We ran PBE on Pb2SeS in P4/mmm and found that its conventional cell volume is 115.8 Å³ and its number of formula units Z is 1.
When Sr2Cu2HgO2Se2 in I4/mmm is calculated with HSE06, the unit cell volume is 340.5 Å³ and the number of atoms in the cell is 18.
When Zn4BeS5 in I-4m2 is calculated with r2SCAN, the cell volume (20 atoms) is 369.6 Å³.
We ran HSEsol on NiSn in P63/mmc and found that its unit cell volume is 65.49 Å³ and its number of atoms in the cell is 4.
We ran r2SCAN on Sn2GeSi in Fmm2 and found that its unit-cell volume is 470.6 Å³ and its number of formula units Z is 4.
When Mg7Ag12Ga in R3m is calculated with r2SCAN, the unit cell volume (hexagonal axes, 60 atoms) is 1056 Å³ and the volume per atom is 17.60 Å³.
When Zn3Se2S in Cmc21 is calculated with SOGGA11, the unit cell volume is 550.7 Å³, the number of atoms in the cell is 24 and the volume per atom is 22.95 Å³.
When MgCdZn2Te4 in P3m1 is calculated with HSE12, the cell volume V (8 atoms) is 252.1 Å³ and the volume per atom is 31.52 Å³.